DFT results

trigonal Zr4CP2N (space group P-3m1) by r²SCAN => volume of the unit cell 124.1 Å³, number of atoms in the cell 8, volume per atom 15.51 Å³
orthorhombic Fe6TiSi5 (space group Immm) by r²SCAN => volume of the unit cell (Z = 2) 252.0 Å³
orthorhombic MoW2Si6 (space group C222) by MACE-MPA-0 (machine-learned potential) => volume of the unit cell 241.4 Å³, number of atoms in the cell 18
Ta2MoFe (space group P4/mmm) by EAM (force field) => volume of the unit cell (4 atoms) 61.56 Å³, volume per atom 15.39 Å³
matlockite-type BaFCl (space group P4/nmm) by PBEsol => volume of the unit cell (6 atoms) 136.5 Å³
cubic zinc sulfide by PET-OMat-S+D3(BJ) (machine-learned potential) => volume of the unit cell 155.7 Å³, number of formula units Z 4
La2PtIn5Ga5 (space group I-4m2) by r²SCAN => volume of the unit cell 612.9 Å³, number of atoms in the cell 26
orthorhombic Ga2TeSe (space group Pmma) by HSE06+D3 => volume of the unit cell 417.4 Å³, number of formula units Z 4
rhombohedral Co2PbRbBr8 (space group R-3) by r²SCAN+U+rVV10 => volume of the unit cell (hexagonal axes) 1138 Å³, number of atoms in the cell 36, volume per atom 31.60 Å³
monoclinic Sn2SSe (space group C2/m) by PBEsol => volume of the unit cell 397.9 Å³, number of formula units Z 4
cubic CmO2 (space group Fm-3m) by PBEsol => volume of the unit cell 153.8 Å³, number of atoms in the cell 12
ScV2 (space group I4/mmm) by SevenNet-l3i5 (machine-learned potential) => volume of the unit cell (Z = 2) 98.97 Å³
monoclinic Al2Ga2SiO8 (space group C2/m) by MACE-MPA-0 (machine-learned potential) => volume of the unit cell (26 atoms) 271.8 Å³, volume per atom 10.45 Å³
ScCuSnS3 (space group P21/m) by SevenNet-l3i5 (machine-learned potential) => volume of the unit cell 239.6 Å³, number of atoms in the cell 12
Zr2GeAs3 (space group P-4m2) by r²SCAN => volume of the unit cell (6 atoms) 114.3 Å³
SnSiO4 (space group P1) by MACE-MPA-0+D3(BJ) (machine-learned potential) => volume of the unit cell 223.9 Å³, number of formula units Z 2
hexagonal Ag2La (space group P6/mmm) by r²SCAN => volume of the unit cell 74.10 Å³, number of atoms in the cell 3
tetragonal V2TaZrGe2 (space group P4mm) by r²SCAN => volume of the unit cell 96.06 Å³, number of atoms in the cell 6
Zn2VO4 (space group Fd-3m) by PBEsol => volume of the unit cell (Z = 8) 589.3 Å³, volume per atom 10.52 Å³
trigonal CoGeTe4 (space group P-3m1) by r²SCAN+D4 => volume of the unit cell (Z = 1) 151.7 Å³
triclinic Ga16Ag15TlSe24S8 (space group P1) by r²SCANh => volume of the unit cell (Z = 1) 1542 Å³, volume per atom 24.10 Å³
monoclinic SnInI3 (space group C2/m) by BEEF-vdW => volume of the unit cell (20 atoms) 906.8 Å³
orthorhombic AlFeMgO4 (space group Imma) by r²SCAN+U => volume of the unit cell (28 atoms) 277.2 Å³
tetragonal Fe3RuTa4 (space group P4/mmm) by PBEsol => volume of the unit cell (Z = 1) 114.9 Å³, volume per atom 14.36 Å³